Computed values

DFT-r2SCAN predicts that rocksalt SnS in Fm3̄m has a volume of the unit cell (Z = 4) of 196.4 Å³ and a volume per atom of 24.55 Å³.
SevenNet-l3i5 (machine-learned potential) predicts that NaO3F in P213 has a volume of the conventional unit cell of 283.7 Å³ and a number of atoms in the cell of 20.
DFT (LDA) predicts that tetragonal Ga₂NSb in P4̄m2 has a volume of the unit cell of 145.9 Å³, a number of formula units Z of 2 and a volume per atom of 18.23 Å³.
DFT-r2SCAN gives rhombohedral Ni₁₆GaSi₃₁ in R3m a volume of the unit cell (hexagonal axes, 144 atoms) of 1878 Å³.
PET-OMAD-S (machine-learned potential) predicts that tetragonal Sr₂AgGaO₄ in P4/mmm has a unit cell volume (Z = 1) of 120.3 Å³.
HISS+SOC gives PdAu2Sn4 in R-3m a unit-cell volume (hexagonal axes) of 473.1 Å³ and a number of atoms in the cell of 21.
r²SCAN+rVV10 predicts that orthorhombic HgZn₄Te₅ in Imm2 has a unit cell volume (20 atoms) of 585.9 Å³ and a volume per atom of 29.30 Å³.
DFT-r2SCAN gives orthorhombic Rb₂ZnO₂ in Ibam a cell volume V (20 atoms) of 377.4 Å³ and a volume per atom of 18.87 Å³.
rev-vdW-DF2 predicts that RbSb in P212121 has a conventional cell volume (16 atoms) of 675.8 Å³.
r²SCAN+U predicts that tetragonal CaScMo₂O₈ in I4̄ has a cell volume (24 atoms) of 283.7 Å³.
DFT-PBEsol gives monoclinic Ag₂ZnGeSe₃Te in Cm a unit cell volume (Z = 2) of 407.5 Å³.
r²SCAN+rVV10 gives tetragonal Ca₅Bi₃F in I4/mcm a unit cell volume of 1031 Å³ and a number of atoms in the cell of 36.
DFT-PBEsol predicts that trigonal CoGe₂ in P3̄m1 has a volume of the conventional unit cell (Z = 1) of 42.42 Å³.
mBEEF predicts that cubic Hf₃N₄ in Fd3̄m has a unit cell volume (Z = 8) of 723.3 Å³.
DFT-r2SCAN predicts that Zn8TeSe7 in P-4m2 has a cell volume V (16 atoms) of 374.7 Å³.
DFT-r2SCAN gives MgZr3P in Pm-3m a volume of the unit cell (Z = 1) of 118.3 Å³ and a volume per atom of 23.66 Å³.
PET-OMat-S (machine-learned potential) predicts that hexagonal NiIn₆Bi₂ in P6̄2m has a cell volume V (9 atoms) of 240.3 Å³.
DFT-PBEsol gives rhombohedral HfTaSi₂ in R3̄m a unit-cell volume (hexagonal axes) of 211.4 Å³ and a number of atoms in the cell of 12.
DFT-HSE06 predicts that tetragonal Cd₃S₂Se in P4̄m2 has a volume of the unit cell (Z = 2) of 320.1 Å³ and a volume per atom of 26.67 Å³.
PET-MAD-S 1.6 (machine-learned potential) predicts that monoclinic La₆PdPt₃Ge₄ in C2 has a cell volume V (28 atoms) of 708.8 Å³.
DFT-r2SCAN gives tetragonal LiTlO₂ in P4̄m2 a unit cell volume (Z = 1) of 51.80 Å³.
DFT-r2SCAN gives diamond-cubic Ge a cell volume V (8 atoms) of 183.2 Å³ and a volume per atom of 22.90 Å³.
MACE-MPA-0 (machine-learned potential) predicts that tetragonal NbNi₄ in I4/m has a cell volume (Z = 2) of 122.1 Å³ and a volume per atom of 12.21 Å³.
DFT (LDA) predicts that monoclinic GeSi₁₁ in Cm has a conventional cell volume (24 atoms) of 473.3 Å³ and a volume per atom of 19.72 Å³.